Compound, Symmetry, Theory, 44 component of the elastic stiffness tensor in Voigt notation [GPa], 55 component of the elastic stiffness tensor in Voigt notation [GPa], 66 component of the elastic stiffness tensor in Voigt notation [GPa], 15 component of the elastic stiffness tensor in Voigt notation [GPa], 25 component of the elastic stiffness tensor in Voigt notation [GPa], 35 component of the elastic stiffness tensor in Voigt notation [GPa]
NaCaSiO3(OH), #4, r2SCAN, 51.6, 57.3, 54.3, -0.6, 8.9, 12.4